Calculated properties

defect chalcopyrite HgGa2Se4 (I-4) / r²SCAN / conventional cell volume (14 atoms): 366.3 Å³
AgHg2InSe2S2 (Cm) / GGA-PBEsol / volume of the unit cell: 419.7 Å³ / number of atoms in the cell: 16 / volume per atom: 26.23 Å³
Ti13Se24 (P-1) / r²SCAN / unit-cell volume: 818.4 Å³ / number of formula units Z: 1 / volume per atom: 22.12 Å³
cubic Laves phase LuAl2 (Fd-3m) / B3LYP / volume of the unit cell (Z = 8): 472.1 Å³